First-principles data

| formula | symmetry | functional | result |
|---|---|---|---|
| Be3ZnO3S | Pm | AM05 | unit cell volume (8 atoms) 80.06 Å³ |
| PdAgNiSn2 | P3m1 | PBEsol | unit cell volume (5 atoms) 89.93 Å³ |